Calculated properties

compound	method	result
tetragonal NbPd3(101) on top of fcc Cu(111), coincidence cell 3	r2SCAN+rVV10	ideal work of separation (W_sep) 3.69 J/m^2; smallest cross-interface atomic separation 2.37 Å; CPD -0.307 eV
tetragonal CdZnTe2(100) [zincblende (110)] on top of trigonal Si3N4(10-10)	r2SCAN+rVV10	ideal work of separation (W_sep) 1.07 J/m^2; smallest cross-interface atomic separation 1.89 Å; potential step due to the interface dipole -0.273 eV